First-principles data

When Ti5Si (Cmmm) is calculated with r2SCAN, the cell volume (Z = 2) is 193.4 Å³ and the volume per atom is 16.12 Å³. We ran PBEsol on NaSrIn3P4 (P-43m) and found that its cell volume (Z = 1) is 245.2 Å³ and its volume per atom is 27.24 Å³. When MgCdZnTe3 (Imm2) is calculated with PBEsol, the cell volume is 380.8 Å³ and the number of formula units Z is 2. We ran PET-MAD-S 1.6 (machine-learned potential) on Mg3ZnS3Te (Pm) and found that its cell volume is 193.8 Å³ and its number of atoms in the cell is 8.